{"compound": "BaO2", "space_group": "Pnma, no. 62", "method": "r²SCAN", "bulk modulus [GPa]": 65.3, "measured": "BaO2 (I4/mmm): bulk modulus 105 GPa"}
{"compound": "GaSbY2Zr2", "space_group": "I4mm, no. 107", "method": "r²SCAN", "bulk modulus [GPa]": 69.2}
{"compound": "Cl6CsGeSc", "space_group": "P312, no. 149", "method": "r2SCAN+rVV10", "bulk modulus [GPa]": 16.7}
{"compound": "O2Pd", "space_group": "P4_2/mnm, no. 136", "method": "r²SCAN", "bulk modulus [GPa]": 210}
{"compound": "CoSn3Te", "space_group": "P21", "method": "r2SCAN+rVV10", "bulk modulus [GPa]": 64.0}
{"compound": "Ca9Mn2N8", "space_group": "Cm, no. 8", "method": "r²SCAN", "bulk modulus [GPa]": 54.3}